First-principles data

| crystal | space group | method | per-atom electron population of the occupied La(5d) states | band center ε_5d − E_F of occupied La states [eV] | per-atom electron population of the occupied La(4f) states | band center ε_4f − E_F of occupied La states [eV] | per-atom electron population of the occupied Rh(4d) states | band center ε_4d − E_F of occupied Rh states [eV] |
|---|---|---|---|---|---|---|---|---|
| La6Rh2IrPt | R3 | r2SCAN meta-GGA | 2.0 | -2.24 | 0.2 | -2.28 | 8.4 | -2.60 |